Mg$_2$Ga$_2$SeS$_4$ (#164), at a temperature of 600 K / r²SCAN+rVV10 / phonon frequency below which 50% of the heat is carried: 71 cm^-1 / phonon frequency below which 90% of the heat is carried: 125 cm^-1
murdochite-type Ni$_6$MnO$_8$ (#225), at a temperature of 600 K / r²SCAN+U / phonon frequency below which 50% of the heat is carried: 65 cm^-1 / phonon frequency below which 90% of the heat is carried: 196 cm^-1
baddeleyite titania, at a temperature of 600 K / r2SCAN meta-GGA / phonon frequency below which 50% of the heat is carried: 142 cm^-1 / phonon frequency below which 90% of the heat is carried: 409 cm^-1
CuAu-type NiPt, at a temperature of 300 K / r2SCAN meta-GGA / phonon frequency below which 50% of the heat is carried: 80 cm^-1 / phonon frequency below which 90% of the heat is carried: 146 cm^-1